tetragonal YPO₄(100) deposited on rhombohedral CuInO₂(011̄2) by r²SCAN+rVV10 with HSE06 band edges -> band offset VBM(YPO₄) − VBM(CuInO₂) -2.65 eV, band offset CBM(YPO₄) − CBM(CuInO₂) 3.54 eV
trigonal La₂O₃(0001) deposited on tetragonal AgGaSe₂(110) by r²SCAN+rVV10 with HSE06 band edges -> band offset VBM(La₂O₃) − VBM(AgGaSe₂) -1.47 eV, band offset CBM(La₂O₃) − CBM(AgGaSe₂) 2.41 eV